r²SCAN gives HfAl5 (No. 123) a net spin moment of 0.0 μB/atom.

r²SCAN gives WTcSb (No. 216) a net spin moment of 0.0 μB/atom.

r²SCAN gives Li4TiS3Br2 (No. 44) a net spin moment of 0.0 μB/atom.

r²SCAN predicts that Tc13ZnSi21P (No. 2) has a net spin moment of 0.0 μB/atom.

r²SCAN gives Ac2Cu2Se (R-3m) a net spin moment of 0.0 μB/atom.

r²SCAN gives KSc(CO3)2 (No. 148) a net spin moment of 0.0 μB/atom.

r²SCAN predicts that Li6Tc4O17 (R-3) has a net spin moment of 0.0 μB/atom.

r²SCAN predicts that SrTaAsS (No. 186) has a net spin moment of 0.0 μB/atom.

r2SCAN+rVV10 predicts that GdBiI6 (No. 148) has a net spin moment of 0.9 μB/atom.

r²SCAN gives BaSi6ON8 (No. 44) a net spin moment of 0.0 μB/atom.

r2SCAN+rVV10 gives NdNiSb (No. 194) (remark: 4f moments left out) a net spin moment of 0.0 μB/atom.

r2SCAN+rVV10 predicts that SeOF2 (No. 29) has a net spin moment of 0.0 μB/atom.